When CoNb₄C₂S₄ (P2/m, no. 10) is calculated with r²SCAN, the log moment slope with log volume is 1.39 and the hydrostatic bulk modulus is 128 GPa.
We ran r²SCAN on Fe4Rh2Pd3 (P-3m1) and found that its log moment slope with log volume is 0.30 and its hydrostatic bulk modulus is 189 GPa.
When TbCo₂Ge₂ (I4/mmm, no. 139) is calculated with r²SCAN (remark: 4f moments left out), the log moment slope with log volume is 3.49 and the hydrostatic bulk modulus is 123 GPa.
When Zr₆Fe₇Al₁₆ (Fm-3m, no. 225) is calculated with r²SCAN, the log moment slope with log volume is 1.67 and the hydrostatic bulk modulus is 121 GPa.
We ran r²SCAN on HfNi₁₅Al₄ (P4/mmm, no. 123) and found that its log moment slope with log volume is 1.20 and its hydrostatic bulk modulus is 201 GPa.
We ran r²SCAN on Co3InGe2 (P6/mmm) and found that its log moment slope with log volume is 3.49 and its hydrostatic bulk modulus is 133 GPa.
We ran r²SCAN on SrY2Sn2 (P4/mbm) and found that its log moment slope with log volume is 0.52 and its hydrostatic bulk modulus is 50.8 GPa.
We ran r²SCAN on GdPdCd (P-62m, no. 189) and found that its log moment slope with log volume is 0.08 and its hydrostatic bulk modulus is 86.6 GPa.
When La₂Co₄Ge₃P (P4mm, no. 99) is calculated with r²SCAN, the log moment slope with log volume is 1.22 and the hydrostatic bulk modulus is 108 GPa.
When V₁₂CrGa₃ (Pmmm, no. 47) is calculated with r²SCAN, the log moment slope with log volume is 4.17 and the hydrostatic bulk modulus is 172 GPa.
We ran r²SCAN on La₂Sc₂Ge₂O (I4/mmm, no. 139) and found that its log moment slope with log volume is 1.79 and its hydrostatic bulk modulus is 78.5 GPa.
We ran r²SCAN on MnFe₂Rh₃ (P4/mmm, no. 123) and found that its log moment slope with log volume is 0.24 and its hydrostatic bulk modulus is 198 GPa.
We ran r²SCAN on La₂AgIn₃ (Cm, no. 8) and found that its log moment slope with log volume is 0.81 and its hydrostatic bulk modulus is 58.4 GPa.
We ran r²SCAN on HfNiIrAl (F-43m, no. 216) and found that its log moment slope with log volume is 0.99 and its hydrostatic bulk modulus is 201 GPa.
When TbCo₂In (Pmma, no. 51) is calculated with r²SCAN (remark: 4f moments left out), the log moment slope with log volume is 0.55 and the hydrostatic bulk modulus is 96.2 GPa.
When V₄FePt₅ (P4/mmm, no. 123) is calculated with r²SCAN, the log moment slope with log volume is 0.68 and the hydrostatic bulk modulus is 252 GPa.